When rhombohedral SrSnTi₂O₆ (R3, No. 146) (lattice parameters set to SrSnHf₂O₆ values) is calculated with PBEsol, the elastic Debye temperature is 296.7 K. We ran PBEsol on rhombohedral MgCdZn₃O₅ (R3m, No. 160) and found that its elastic Debye temperature is 351.9 K.